Computed values

Task: estimate the HSE06 result for F on O's site next to interstitial H in wurtzite ZnO (P63mc) (remark: shallow levels aren't counted).
Answer: lowest stable net charge 0 e

Task: estimate the HSE06 result for C on O's site next to C on O's site in monoclinic HfO2 (P21/c) (remark: a level of C_O–C_O may be missing; shallow levels aren't counted).
Answer: lowest stable net charge -4 e

Task: estimate the HSE06 result for a vacancy of In next to interstitial F in bixbyite In2O3 (Ia-3) (remark: v_In–F_i(-2) can rearrange into a lower defect; the host may rearrange around v_In–F_i(-2); v_In–F_i can rearrange into a lower defect; shallow levels aren't counted).
Answer: lowest stable net charge -2 e

Task: estimate the HSE06 result for Ta on the Zr site adjacent to Ga on the Zr site (Ta(Zr)–Ga(Zr)) in monoclinic zirconium(IV) oxide (#14) (remark: some electrons of Ga_Zr–Ta_Zr(-3) may be the host's own; shallow levels aren't counted).
Answer: lowest stable net charge -3 e

Q: What does HSE06 give for Si on the Ge site adjacent to N on the O site (Si(Ge)–N(O)) in argutite (germanium(IV) oxide) (remark: shallow levels aren't counted)?
A: The lowest stable net charge is -1 e.

Q: What does HSE06 give for Li on Zn's site next to a vacancy of Ga in InGaZnO4 (P2/m) (an ordered alloy) (remark: Li_Zn–v_Ga(-4) can rearrange into a lower defect; Li_Zn–v_Ga(-4) may not be converged; Li_Zn–v_Ga can rearrange into a lower defect; shallow levels aren't counted)?
A: The lowest stable net charge is -4 e.

Task: estimate the HSE06 result for Li on the Al site adjacent to C on the N site (Li(Al)–C(N)) in wurtzite aluminium nitride (remark: C_N–Li_Al can rearrange into a lower defect; shallow levels aren't counted).
Answer: lowest stable net charge -3 e

Task: estimate the HSE06 result for B on the Mg site adjacent to Al on the Mg site (B(Mg)–Al(Mg)) in magnesium monoxide (MgO) (#225) (remark: Al_Mg–B_Mg(-3) can rearrange into a lower defect; Al_Mg–B_Mg(-3) has rearranged away from the named sites; the host may rearrange around Al_Mg–B_Mg(-3); some electrons of Al_Mg–B_Mg(-3) may be the host's own; Al_Mg–B_Mg can rearrange into a lower defect; shallow levels aren't counted).
Answer: lowest stable net charge -3 e